First-principles data

Task: estimate the r2SCAN+rVV10 result for Ag$_2$Bi$_4$LaY [P4mm].
Answer: ω$_p$ 4.43 eV, root-mean-square Fermi velocity 7.63 ×10⁵ m/s, product of resistivity and mean free path 22.5 ×10⁻¹⁶ Ω m², lowest Drude plasma frequency 2.39 eV, largest intraband plasma frequency 5.16 eV and ρ × λ (best axis) 17.8 ×10⁻¹⁶ Ω m²

Q: What does r2SCAN meta-GGA give for V$_3$W [Cmcm]?
A: The ω$_p$ is 4.79 eV, the root-mean-square Fermi velocity is 3.38 ×10⁵ m/s, the product of resistivity and mean free path is 7.89 ×10⁻¹⁶ Ω m², the lowest Drude plasma frequency is 3.36 eV, the largest intraband plasma frequency is 6.15 eV and the ρ × λ (best axis) is 4.96 ×10⁻¹⁶ Ω m².

Q: What does r2SCAN+U+rVV10 give for Br$_6$CoK$_2$ [R$\bar{3}$m]?
A: The ω$_p$ is 1.59 eV, the root-mean-square Fermi velocity is 2.37 ×10⁵ m/s, the product of resistivity and mean free path is 50.5 ×10⁻¹⁶ Ω m², the lowest Drude plasma frequency is 1.58 eV, the largest intraband plasma frequency is 1.60 eV and the ρ × λ (best axis) is 50.0 ×10⁻¹⁶ Ω m².

Q: What does r2SCAN meta-GGA give for Nb2RuAu [I4/mmm]?
A: The ω$_p$ is 6.20 eV, the root-mean-square Fermi velocity is 5.58 ×10⁵ m/s, the product of resistivity and mean free path is 7.80 ×10⁻¹⁶ Ω m², the lowest Drude plasma frequency is 5.76 eV, the largest intraband plasma frequency is 6.41 eV and the ρ × λ (best axis) is 7.22 ×10⁻¹⁶ Ω m².

Task: estimate the r2SCAN meta-GGA result for Ga$_4$PdPtY$_2$ [Amm2].
Answer: ω$_p$ 4.29 eV, root-mean-square Fermi velocity 6.00 ×10⁵ m/s, product of resistivity and mean free path 16.8 ×10⁻¹⁶ Ω m², lowest Drude plasma frequency 3.84 eV, largest intraband plasma frequency 4.82 eV and ρ × λ (best axis) 13.0 ×10⁻¹⁶ Ω m²

Q: What does r2SCAN meta-GGA give for La2Au2Al [C2/m]?
A: The ω$_p$ is 2.78 eV, the root-mean-square Fermi velocity is 3.01 ×10⁵ m/s, the product of resistivity and mean free path is 20.9 ×10⁻¹⁶ Ω m², the lowest Drude plasma frequency is 2.50 eV, the largest intraband plasma frequency is 3.22 eV and the ρ × λ (best axis) is 16.0 ×10⁻¹⁶ Ω m².

Q: What does r2SCAN meta-GGA give for PdGa2Sn [P21/m]?
A: The ω$_p$ is 6.59 eV, the root-mean-square Fermi velocity is 9.44 ×10⁵ m/s, the product of resistivity and mean free path is 11.2 ×10⁻¹⁶ Ω m², the lowest Drude plasma frequency is 5.89 eV, the largest intraband plasma frequency is 7.62 eV and the ρ × λ (best axis) is 8.82 ×10⁻¹⁶ Ω m².

Q: What does r2SCAN+rVV10 give for Bi2Te3-type In$_2$Te$_3$ [R$\bar{3}$m]?
A: The ω$_p$ is 2.40 eV, the root-mean-square Fermi velocity is 5.61 ×10⁵ m/s, the product of resistivity and mean free path is 52.2 ×10⁻¹⁶ Ω m², the lowest Drude plasma frequency is 2.07 eV, the largest intraband plasma frequency is 2.95 eV and the ρ × λ (best axis) is 32.7 ×10⁻¹⁶ Ω m².

Task: estimate the r2SCAN+rVV10 result for AgCl$_5$Cs$_2$Rb [Cmc2$_1$].
Answer: ω$_p$ 1.54 eV, root-mean-square Fermi velocity 2.55 ×10⁵ m/s, product of resistivity and mean free path 71.8 ×10⁻¹⁶ Ω m², lowest Drude plasma frequency 0.13 eV, largest intraband plasma frequency 2.43 eV and ρ × λ (best axis) 40.1 ×10⁻¹⁶ Ω m²

Q: What does r2SCAN meta-GGA give for Ba$_4$InZn$_2$ [R$\bar{3}$m]?
A: The ω$_p$ is 2.22 eV, the root-mean-square Fermi velocity is 3.04 ×10⁵ m/s, the product of resistivity and mean free path is 33.6 ×10⁻¹⁶ Ω m², the lowest Drude plasma frequency is 2.14 eV, the largest intraband plasma frequency is 2.26 eV and the ρ × λ (best axis) is 32.1 ×10⁻¹⁶ Ω m².

Q: What does r2SCAN meta-GGA give for CuGeZr$_2$ [P2$_1$/m]?
A: The ω$_p$ is 3.26 eV, the root-mean-square Fermi velocity is 3.17 ×10⁵ m/s, the product of resistivity and mean free path is 15.6 ×10⁻¹⁶ Ω m², the lowest Drude plasma frequency is 2.26 eV, the largest intraband plasma frequency is 4.07 eV and the ρ × λ (best axis) is 10.5 ×10⁻¹⁶ Ω m².

Task: estimate the r2SCAN meta-GGA result for Ag3TeS [P-1].
Answer: ω$_p$ 2.78 eV, root-mean-square Fermi velocity 5.23 ×10⁵ m/s, product of resistivity and mean free path 34.8 ×10⁻¹⁶ Ω m², lowest Drude plasma frequency 0.78 eV, largest intraband plasma frequency 4.51 eV and ρ × λ (best axis) 13.4 ×10⁻¹⁶ Ω m²

Q: What does r2SCAN meta-GGA give for CoFe$_5$Ta$_6$ [Immm]?
A: The ω$_p$ is 4.29 eV, the root-mean-square Fermi velocity is 4.08 ×10⁵ m/s, the product of resistivity and mean free path is 11.9 ×10⁻¹⁶ Ω m², the lowest Drude plasma frequency is 4.15 eV, the largest intraband plasma frequency is 4.37 eV and the ρ × λ (best axis) is 11.2 ×10⁻¹⁶ Ω m².

Task: estimate the r2SCAN meta-GGA result for CoCrTe$_6$ [R$\bar{3}$].
Answer: ω$_p$ 2.13 eV, root-mean-square Fermi velocity 3.47 ×10⁵ m/s, product of resistivity and mean free path 40.8 ×10⁻¹⁶ Ω m², lowest Drude plasma frequency 2.04 eV, largest intraband plasma frequency 2.30 eV and ρ × λ (best axis) 34.5 ×10⁻¹⁶ Ω m²

Task: estimate the r2SCAN meta-GGA result for Al$_3$Cu$_2$PdY$_3$ [P$\bar{6}$2m].
Answer: ω$_p$ 4.01 eV, root-mean-square Fermi velocity 3.99 ×10⁵ m/s, product of resistivity and mean free path 13.2 ×10⁻¹⁶ Ω m², lowest Drude plasma frequency 3.68 eV, largest intraband plasma frequency 4.59 eV and ρ × λ (best axis) 9.87 ×10⁻¹⁶ Ω m²

Q: What does r2SCAN meta-GGA give for LaPd$_3$Si [P4mm]?
A: The ω$_p$ is 4.18 eV, the root-mean-square Fermi velocity is 4.81 ×10⁵ m/s, the product of resistivity and mean free path is 15.4 ×10⁻¹⁶ Ω m², the lowest Drude plasma frequency is 3.82 eV, the largest intraband plasma frequency is 4.83 eV and the ρ × λ (best axis) is 12.1 ×10⁻¹⁶ Ω m².